Calculations on hexagonal Co3MgB2 [P6/mmm] with r2SCAN yield a volume of the unit cell of 59.46 Å³ and a number of formula units Z of 1.
Calculations on Ruddlesden-Popper Fe2Sr3O6 with HSE06 yield a unit cell volume of 303.2 Å³ and a number of formula units Z of 2.
Calculations on rhombohedral PtFe5Cr [R3m] with r2SCAN (remark: doubtful) yield a volume of the unit cell (hexagonal axes, 21 atoms) of 269.4 Å³.
With PET-OMAD-S (machine-learned potential), we obtain for rhombohedral Ti2WZr2C5 [R-3m] a unit-cell volume (hexagonal axes) of 661.1 Å³ and a number of atoms in the cell of 60.
Calculations on trigonal In2BNAs2 [P3m1] with PBE yield a unit cell volume (Z = 1) of 117.7 Å³.
Calculations on tetragonal Bi4Cd3SrK4 [I-42m] with PET-OMAD-S (machine-learned potential) yield a conventional cell volume of 849.1 Å³ and a number of formula units Z of 2.
Calculations on Ni5Ge [Cmmm] with r2SCAN yield a unit cell volume (Z = 2) of 130.5 Å³.
Calculations on monoclinic ZrSiGeO6 [P2] with MACE-MPA-0 (machine-learned potential) yield a cell volume V (Z = 1) of 168.0 Å³.
With PET-OMAD-S (machine-learned potential), we obtain for orthorhombic Mo2HfTaP4 [Pmm2] a cell volume V of 122.1 Å³ and a number of atoms in the cell of 8.
Calculations on rhombohedral CuRh4Sc3 [R-3m] with r2SCAN yield a cell volume (hexagonal axes, 24 atoms) of 370.3 Å³.
Calculations on orthorhombic GaNiTa [Imma] with r2SCAN yield a conventional cell volume (Z = 4) of 164.9 Å³.
With PBEsol, we obtain for hexagonal WZrHfC [P-6m2] a unit cell volume (8 atoms) of 128.1 Å³ and a volume per atom of 16.01 Å³.
Calculations on D019 V3Sn [P63/mmc] with r²SCAN+rVV10 yield a unit-cell volume of 121.7 Å³ and a number of atoms in the cell of 8.
With PBE, we obtain for tetragonal RuNiSi4 [P4/mmm] a unit cell volume (Z = 1) of 85.82 Å³.
Calculations on rhombohedral TlRbB2Br8 [R-3] with r²SCAN+rVV10 yield a unit cell volume (hexagonal axes, Z = 3) of 1094 Å³ and a volume per atom of 30.40 Å³.
With r²SCAN+rVV10, we obtain for monoclinic ordered SrSe0.2S0.8 [C2/m] a volume of the conventional unit cell (20 atoms) of 556.8 Å³.